Q: What does r²SCAN give for Cs4Cd6S9 in P1, #1?
A: The unit cell volume is 569.6 Å³, the number of formula units Z is 1 and the volume per atom is 29.98 Å³.